Simulation summary

According to r2SCAN, RbTl2Zn2F7 in I4/mmm has a volume of the unit cell (24 atoms) of 373.4 Å³.
According to r²SCAN+U, Ba2CuWO6 in No. 139 has a cell volume (20 atoms) of 269.8 Å³ and a volume per atom of 13.49 Å³.
At the HSE06 level, LaPb in No. 221 shows a cell volume V of 64.82 Å³ and a number of formula units Z of 1.
At the LDA level, SrY2O4 in Fd-3m shows a unit cell volume (Z = 8) of 889.3 Å³.
At the PBE level, BaSrHf2O6 in No. 123 shows a conventional cell volume of 145.0 Å³ and a number of formula units Z of 1.
At the MACE-MPA-0 (machine-learned potential) level, ScLuO3 in No. 167 shows a unit-cell volume (hexagonal axes, Z = 6) of 405.1 Å³ and a volume per atom of 13.50 Å³.
At the r2SCAN level, Cd2SnS4 in No. 121 shows a volume of the conventional unit cell of 375.3 Å³ and a number of formula units Z of 2.
At the LDA level, CaCdHg6S8 in P-42m shows a cell volume V (16 atoms) of 404.4 Å³.
At the r2SCAN level, InSnO3F in No. 84 shows a unit cell volume (24 atoms) of 383.8 Å³ and a volume per atom of 15.99 Å³.
According to HISS, RuGaGe in F-43m has a cell volume V of 195.6 Å³ and a number of formula units Z of 4.
According to PBEsol, Sn5S3Se2 in No. 71 has a unit cell volume of 494.7 Å³ and a number of formula units Z of 2.
According to r2SCAN, GaN (gallium(III) nitride) in No. 136 has a unit cell volume (Z = 4) of 95.12 Å³.